compound	symmetry	theory	result
Ce4U2O11	C2	r²SCAN+U	E_hull 59 meV atom⁻¹; total density of states (TDOS) at EF 1.03 per eV per atom; γ_band 41.3 mJ/(mol K²); density 8.01 g/cc; DOS at the Fermi level (SOC included) 1.02 per eV per atom
CaY5	Cm	r²SCAN	E_hull 40 meV atom⁻¹; cohesive energy Ec 3.74 eV/atom; total density of states (TDOS) at EF 0.86 per eV per atom; γ_band 12.24 mJ/(mol K²); density 3.89 g/cc
ScMgCd2	#225	r²SCAN	E_hull 0.0 meV atom⁻¹; cohesive energy Ec 2.25 eV/atom; total density of states (TDOS) at EF 0.35 per eV per atom; γ_band 3.32 mJ/(mol K²); density 5.84 g/cc
RbRhUSe3	#63	r²SCAN+rVV10	E_hull 39 meV atom⁻¹; cohesive energy Ec 4.67 eV/atom; total density of states (TDOS) at EF 0.35 per eV per atom; γ_band 4.98 mJ/(mol K²); density 7.05 g/cc; formation energy per atom including spin-orbit coupling -1.223 eV/atom
TaRuRhIn	#216	r²SCAN	E_hull 68 meV atom⁻¹; cohesive energy Ec 5.94 eV/atom; total density of states (TDOS) at EF 0.50 per eV per atom; γ_band 4.72 mJ/(mol K²); density 12.92 g/cc; formation energy per atom including spin-orbit coupling -0.421 eV/atom
Sr3Pd2Sn2	#57	r²SCAN	E_hull 0.0 meV atom⁻¹; cohesive energy Ec 3.68 eV/atom; total density of states (TDOS) at EF 0.36 per eV per atom; γ_band 5.88 mJ/(mol K²); density 6.04 g/cc; formation energy per atom including spin-orbit coupling -0.809 eV/atom
CuAu7	#225	r²SCAN	E_hull 22 meV atom⁻¹; cohesive energy Ec 3.48 eV/atom; total density of states (TDOS) at EF 0.26 per eV per atom; γ_band 4.96 mJ/(mol K²); density 17.72 g/cc; formation energy per atom including spin-orbit coupling 0.000 eV/atom
Y2CuSe	#63	r²SCAN	E_hull 13 meV atom⁻¹; cohesive energy Ec 4.81 eV/atom; total density of states (TDOS) at EF 0.52 per eV per atom; γ_band 4.88 mJ/(mol K²); density 5.78 g/cc
Y2NiCu3Ga4	P-4m2	r²SCAN	E_hull 25 meV atom⁻¹; cohesive energy Ec 4.10 eV/atom; total density of states (TDOS) at EF 0.48 per eV per atom; γ_band 11.4 mJ/(mol K²); density 7.07 g/cc
La2Pd3AlSn4	#115	r²SCAN	E_hull 71 meV atom⁻¹; cohesive energy Ec 4.47 eV/atom; total density of states (TDOS) at EF 0.36 per eV per atom; γ_band 8.5 mJ/(mol K²); density 7.97 g/cc; formation energy per atom including spin-orbit coupling -0.792 eV/atom
Mn2Se3	#164	r²SCAN+rVV10	E_hull 36 meV atom⁻¹; cohesive energy Ec 3.75 eV/atom; total density of states (TDOS) at EF 0.22 per eV per atom; γ_band 2.55 mJ/(mol K²); density 5.48 g/cc
Y7BCl12	R-3	r²SCAN+rVV10	E_hull 6 meV atom⁻¹; cohesive energy Ec 4.90 eV/atom; total density of states (TDOS) at EF 0.27 per eV per atom; γ_band 12.6 mJ/(mol K²); density 3.49 g/cc